Calculated properties

1. monoclinic C₇H₁₂AgNO₃S [C2]: r2SCAN+rVV10 theoretical density 2.00 g/cm^3
2. glassy GeTeS (atomic ratio Ge:Te:S = 26:16:58): r2SCAN+rVV10 (remark: a learned potential made the glass) density (d) 3.276 g/cm^3, Young's modulus 15.844 GPa, average coordination number 2.537, average bond length 2.300 angstrom, ΔE_form -0.205 eV per atom
3. tetragonal B1 C4 Sc4 [P4/mmm]: r2SCAN theoretical density 3.55 g/cm^3
4. Be2NH [R-3m]: SCAN theoretical density 1.97 g/cm^3
5. InAlS2 [I4/mcm]: r2SCAN+rVV10 theoretical density 3.83 g/cm^3, cohesive energy 4.15 eV per atom, DOS at the Fermi level 0.014 per eV per atom
6. orthorhombic F3 Hg1 Na1 [Pnma]: rev-vdW-DF2 theoretical density 6.13 g/cm^3, decomposition energy (negative if stable) 22 meV per atom
7. Dy6MgSc2HfSe11S3 [P2/m]: r2SCAN+rVV10 theoretical density 6.66 g/cm^3, decomposition energy (negative if stable) 43 meV per atom, DOS at the Fermi level 0.10 per eV per atom
8. rhombohedral Co4 Ga3 Pb1 [R3̄m]: r2SCAN theoretical density 10.19 g/cm^3, average nearest-neighbour interatomic distance 2.458 angstrom, a-axis lattice constant 3.987 angstrom, average Pb-site bond length (8 nearest neighbors) 2.794 angstrom
9. triclinic Ba11 Bi9 O30 [P1̄]: r2SCAN theoretical density 7.67 g/cm^3
10. WO3 [R-3c]: r2SCAN theoretical density 7.37 g/cm^3; vs expt.: WO3 (monoclinic, P21/c): density = 7.2 g/cm³
11. LaScCu2 [P4/mmm]: r2SCAN theoretical density 6.417 g/cm^3, average nearest-neighbour interatomic distance 2.870 angstrom, a-axis lattice constant 3.354 angstrom, c-axis lattice parameter 7.154 angstrom, average Cu-site bond length (13 nearest neighbors) 3.085 angstrom
12. Nb4RuPt3 [I4/mmm]: r2SCAN theoretical density 13.70 g/cm^3, decomposition energy (negative if stable) 28 meV per atom, cohesive energy 6.71 eV per atom, DOS at the Fermi level 0.73 per eV per atom
13. orthorhombic Ca1 O6 Ti4 [Cmcm]: r2SCAN theoretical density 4.83 g/cm^3, decomposition energy (negative if stable) 82 meV per atom, cohesive energy 6.46 eV per atom, DOS at the Fermi level 0.23 per eV per atom
14. Nb5Fe3 [P4/mmm]: r2SCAN theoretical density 8.38 g/cm^3, cohesive energy 5.71 eV per atom, DOS at the Fermi level 0.584 per eV per atom
15. orthorhombic Ba1 Pd2 Si1 [Pnma]: r2SCAN theoretical density 6.76 g/cm^3
16. cubic Co3 Ni1 Ru4 [Im3̄m]: r2SCAN theoretical density 10.47 g/cm^3, average nearest-neighbour interatomic distance 2.545 angstrom, a-axis lattice constant 5.877 angstrom, average Ru-site bond length (8 nearest neighbors) 2.545 angstrom
17. orthorhombic B6 Ta3 Ti2 [Cmmm]: r2SCAN theoretical density 10.27 g/cm^3, decomposition energy (negative if stable) 26 meV per atom, cohesive energy 7.34 eV per atom, DOS at the Fermi level 0.18 per eV per atom
18. amorphous In57Mg30Al13 oxide: r2SCAN+rVV10 (remark: a learned potential made the glass) mass per unit volume 5.51 g/cm^3
19. HoScReOs3 [R3m]: r2SCAN theoretical density 15.44 g/cm^3, decomposition energy (negative if stable) 54 meV per atom, DOS at the Fermi level 0.92 per eV per atom
20. orthorhombic sodium tetraiodoaluminate (NaAlI₄) [Pnna]: r2SCAN theoretical density 3.60 g/cm^3, cohesive energy 2.64 eV per atom
21. glassy Ga–Si–O (26.8 at.% Ga, 11 at.% Si and 62.2 at.% O): r2SCAN+rVV10 (remark: a learned potential made the glass) density (d) 4.133 g/cm^3, Young's modulus 85.343 GPa, average cation coordination 4.342, average bond length 1.819 angstrom, ΔE_form -2.273 eV per atom
22. monoclinic Ba1 Co1 In1 O4 [Pc]: r2SCAN+U theoretical density 6.27 g/cm^3, decomposition energy (negative if stable) 61 meV per atom
23. cubic Mo1 Ti1 [Pm3̄m]: r2SCAN theoretical density 7.62 g/cm^3, decomposition energy (negative if stable) 115 meV per atom, cohesive energy 5.16 eV per atom, DOS at the Fermi level 1.81 per eV per atom
24. TlHgSbBr6 [P312]: PBEsol theoretical density 5.285 g/cm^3, average nearest-neighbour interatomic distance 2.858 angstrom, a-axis lattice constant 7.183 angstrom, c-axis lattice parameter 7.075 angstrom, average Hg-site bond length (6 nearest neighbors) 2.809 angstrom